When La<sub>2</sub>MnFe<sub>2</sub> [C2/m] is calculated with DFT (r2SCAN), the ρλ figure of merit along the worst transport axis is 41.4 ×10⁻¹⁶ Ω m².
When Rh<sub>2</sub>PdB<sub>2</sub> [Cc] is calculated with DFT (r2SCAN), the 11 component of the elastic stiffness tensor in Voigt notation is 259 GPa, the 12 component of the elastic stiffness tensor in Voigt notation is 181 GPa, the 13 component of the elastic stiffness tensor in Voigt notation is 190 GPa, the 22 component of the elastic stiffness tensor in Voigt notation is 256 GPa, the 23 component of the elastic stiffness tensor in Voigt notation is 187 GPa and the 33 component of the elastic stiffness tensor in Voigt notation is 314 GPa.
We ran DFT (r2SCAN) on ZrB<sub>8</sub> [C2/m] and found that its ΔE<sub>f</sub> is -0.2 eV/atom.
We ran DFT (r2SCAN) on MgVPd<sub>4</sub> [P4/mmm] and found that its density of states at the Fermi energy is 0.72 per eV per atom.
When Fe<sub>9</sub>ZnGe<sub>2</sub> [I4/mmm] is calculated with DFT (r2SCAN), the zinc electric field gradient (V<sub>zz</sub>) is 0.55 ×10²¹ V/m², the quadrupole asymmetry parameter for zinc is 0.00, the size of the Zn NMR quadrupolar coupling C<sub>Q</sub> is 1.63 MHz, the position of the highest-frequency peak in the zinc NQR spectrum is 0.490 MHz, the germanium electric field gradient (V<sub>zz</sub>) is 0.61 ×10²¹ V/m² and the quadrupole asymmetry parameter for germanium is 0.00.
We ran DFT (r2SCAN) on Ba<sub>3</sub>SrGe<sub>2</sub>O<sub>8</sub> [P-3m1] and found that its E<sub>hull</sub> is 36 meV per atom, its cohesion energy is 5.44 eV/atom and its ρ<sub>calc</sub> is 5.41 g/cc.
When Fe<sub>2</sub>CoGaC [C2/m] is calculated with DFT (r2SCAN), the Bader volume averaged over Fe sites is 10.6 Å3, the Bader volume averaged over Co sites is 11.0 Å3, the Bader volume averaged over Ga sites is 14.3 Å3 and the Bader volume averaged over C sites is 8.6 Å3.
We ran DFT (r2SCAN) on Sc6C2O [Pnnm] and found that its interstitial electron count per f.u. is 0.51.
When TiMoRu6 [P4/mmm] is calculated with DFT (PBEsol), the average volume per atom is 14 Å^3/atom.
We ran DFT (r2SCAN) on RuRhAl<sub>2</sub> [P4/mmm] and found that its ΔE<sub>f</sub> is -1.0 eV/atom.
We ran hybrid DFT (HSE06) on C at an interstitial site complexed with a substitutional Ge impurity in diamond cubic Si and found that its binding energy of the complex for E<sub>F</sub> at the VBM (positive = bound) is 0.08 eV, its binding energy of the complex for E<sub>F</sub> at midgap (positive = bound) is 0.08 eV, its binding energy of the complex for E<sub>F</sub> at the CBM (positive = bound) is 0.08 eV and its binding energy of the complex for neutral pair from neutral constituents (positive = bound) is 0.08 eV.
When As on S's site in AgGaTeS [Cc] is calculated with the study of a defect (r2SCAN+rVV10, along one configuration coordinate), the FWHM of the defect emission band at 300 K is 0.20 eV.
We ran strained cells' levels (r2SCAN, without spin-orbit coupling) on AgAl<sub>5</sub>Te<sub>8</sub> [P-42m] and found that its hole deformation potential is 2.2 eV.
We ran DFT (r2SCAN) on CrFeB3 [Cmcm] and found that its log-log slope of magnetic moment versus volume is 2.10 and its K is 240 GPa.
We ran r2SCAN shifted to the HSE06 gap on HoWB<sub>4</sub> [Pbam] and found that its static index of refraction (electronic only) is 5.36, its optical permittivity ε<sub>opt</sub> is 28.7, its n(589 nm) is 3.81, its Δn(λ → ∞) is 0.443, its birefringence at 589 nm is 0.565 and its lowest photon energy with direct absorption coefficient α<sub>dir</sub> ≥ 1 μm⁻¹ is 0.59 eV.
We ran DFT (r2SCAN) on Si substituting for Hf complexed with La substituting for Hf in ferroelectric orthorhombic HfO<sub>2</sub> and found that its ε(0/−1) − E<sub>v</sub> is 0.49 eV.